Calculated properties

- Ca2LaOSn (space group P4/mmm, No. 123): DFT-r2SCAN energy above hull 82 meV/atom, cohesive energy 4.53 eV/atom, states at Fermi level 0.58 per eV per atom, unenhanced Sommerfeld coefficient 6.90 mJ/(mol K²), density 4.94 g/cm³, formation energy with spin-orbit coupling -1.688 eV/atom
- Cl5Cs3Mn (space group I4/mcm, No. 140): r2SCAN+U+rVV10 isochoric heat capacity (50 K) 127.8 J/(mol K), isochoric heat capacity (100 K) 179.1 J/(mol K), isochoric heat capacity (200 K) 208.8 J/(mol K), isochoric heat capacity (298 K) 216.9 J/(mol K), isochoric heat capacity (600 K) 222.3 J/(mol K), isochoric heat capacity (1000 K) 224.1 J/(mol K)
- AsPdY (space group Pnma, No. 62): DFT-r2SCAN vibrational entropy (50 K) 13.2 J/(mol K), vibrational entropy (100 K) 41.7 J/(mol K), vibrational entropy (200 K) 84.9 J/(mol K), vibrational entropy (298 K) 112.8 J/(mol K), vibrational entropy (600 K) 164.1 J/(mol K), vibrational entropy (1000 K) 201.9 J/(mol K)
- Ag3CuF7 (space group Cm): DFT-r2SCAN isochoric heat capacity (50 K) 76 J/(mol K), isochoric heat capacity (100 K) 148 J/(mol K), isochoric heat capacity (200 K) 221 J/(mol K), isochoric heat capacity (298 K) 246 J/(mol K), isochoric heat capacity (600 K) 267 J/(mol K), isochoric heat capacity (1000 K) 272 J/(mol K)